Formula & Space group & Theory & Remark & Result \\
\hline
Hf$_{3}$Te$_{2}$Se & No. 155 & r²SCAN & - & cell volume (hexagonal axes, Z = 3) 398.2 Å³; volume per atom 22.12 Å³ \\
MoCr$_{2}$AlC$_{2}$ & No. 194 & PBEsol & - & cell volume V (12 atoms) 130.7 Å³ \\
MgCdC$_{12}$ & No. 191 & PBE & doubtful: it relaxed to a cell whose proportions differ from the given one's by over 8% & volume of the unit cell 186.2 Å³; number of formula units Z 1; volume per atom 13.30 Å³ \\
BaTiO$_{3}$ & No. 194 & SevenNet-l3i5 (machine-learned potential) & - & volume of the unit cell 152.6 Å³; number of atoms in the cell 10 \\
Tl$_{4}$V$_{2}$O$_{7}$ & No. 166 & r²SCAN & - & unit cell volume (hexagonal axes, Z = 3) 897.8 Å³ \\
Mo$_{4}$SiP$_{3}$ & No. 187 & r²SCAN & - & unit cell volume 116.2 Å³; number of formula units Z 1 \\
NaPbLaBr$_{6}$ & No. 143 & HSE06 & - & cell volume (9 atoms) 263.9 Å³; volume per atom 29.32 Å³ \\
Ir$_{4}$Bi$_{3}$SbSe$_{4}$ & No. 146 & PBEsol & - & volume of the unit cell (hexagonal axes) 740.5 Å³; number of formula units Z 3 \\
ZnMn$_{2}$Se$_{4}$ & No. 82 & r²SCAN & - & volume of the conventional unit cell 343.1 Å³; number of formula units Z 2 \\
Tl$_{5}$Nb$_{2}$Cl$_{12}$ & No. 12 & r²SCAN+rVV10 & - & volume of the conventional unit cell (Z = 2) 1081 Å³ \\
rocksalt LaS & - & PBEsol & - & volume of the unit cell 196.0 Å³; number of formula units Z 4; volume per atom 24.51 Å³ \\
Co$_{2}$Te$_{3}$O$_{7}$(SeO$_{3}$) & No. 62 & r²SCAN+U & - & conventional cell volume (64 atoms) 926.1 Å³ \\
beta-YAl3 & R-3m & r²SCAN & - & cell volume (hexagonal axes) 698.8 Å³; number of formula units Z 9 \\
L12 MnPt3 & Pm-3m & PBEsol & - & unit-cell volume (Z = 1) 58.09 Å³; volume per atom 14.52 Å³ \\
CdSe & P42/mnm & B1WC & - & cell volume V (Z = 4) 235.6 Å³; volume per atom 29.45 Å³ \\
FeNi$_{9}$Cu$_{2}$ & No. 123 & PBEsol & - & volume of the unit cell (Z = 1) 127.0 Å³ \\
CrOF2 & P3112 & PBE & - & unit-cell volume (Z = 3) 135.1 Å³; volume per atom 11.26 Å³ \\
MgCd$_{3}$S$_{4}$ & No. 215 & r²SCAN+rVV10 & - & conventional cell volume 195.0 Å³; number of formula units Z 1; volume per atom 24.37 Å³ \\
MnHg$_{2}$Sn$_{2}$ & No. 69 & vdW-DF-C09 & - & unit cell volume (20 atoms) 444.1 Å³ \\
ScCuS$_{2}$ & No. 156 & r²SCAN+D3(BJ)-ATM & - & conventional cell volume (4 atoms) 71.47 Å³; volume per atom 17.87 Å³ \\
Al$_{3}$In$_{9}$S$_{14}$ & No. 6 & PBEsol & - & cell volume V 557.5 Å³; number of formula units Z 1; volume per atom 21.44 Å³ \\
Mg$_{2}$SSe & No. 156 & PET-OMat-S (machine-learned potential) & - & cell volume (8 atoms) 199.8 Å³; volume per atom 24.98 Å³ \\
La$_{5}$TiIn$_{2}$N$_{2}$ & No. 139 & r²SCAN & - & unit cell volume 497.5 Å³; number of formula units Z 2 \\
HfW & No. 65 & r²SCAN & - & conventional cell volume 72.64 Å³; number of formula units Z 2 \\